- Hg3BeS4 (space group I-42m, No. 121): r2SCAN+D3(BJ) unit-cell volume 352.9 Å³, number of atoms in the cell 16, volume per atom 22.06 Å³
- Nb2Ta4Ba5CsO18 (space group Pmmm, No. 47): DFT (PBEsol) conventional cell volume 405.9 Å³, number of atoms in the cell 30
- Al2PN (space group P-4m2, No. 115): PET-OMAD-S (machine-learned potential) conventional cell volume (Z = 1) 59.12 Å³
- KB2SbO6 (space group R-3, No. 148): SCAN unit cell volume (hexagonal axes) 373.6 Å³, number of formula units Z 3, volume per atom 12.45 Å³
- CaF2 (space group Fm-3m): HSEsol unit cell volume (12 atoms) 157.3 Å³, volume per atom 13.11 Å³
- HgCd5Mg2S8 (space group Fmm2, No. 42): HSE06 hybrid DFT unit cell volume 1590 Å³, number of formula units Z 4
- iron pyroborate (space group P-1, No. 2): r2SCAN+D4 unit-cell volume (Z = 2) 178.2 Å³
- Li2MnF4 (space group I4/mmm): r2SCAN+U cell volume 150.4 Å³, number of formula units Z 2, volume per atom 10.74 Å³
- Al2P2SeS5 (space group Cm): PET-OMAD-S+D3(BJ) (machine-learned potential) conventional cell volume 418.1 Å³, number of formula units Z 2
- Au5SrBa4 (space group P4/mmm, No. 123): DFT (PBEsol) unit cell volume 292.8 Å³, number of atoms in the cell 10
- zincblende zinc(II) oxide: PBE+D3 unit cell volume 98.09 Å³, number of formula units Z 4
- HgMgSiGeAs4 (space group I-4, No. 82): r2SCAN+D3(BJ) unit cell volume 382.9 Å³, number of formula units Z 2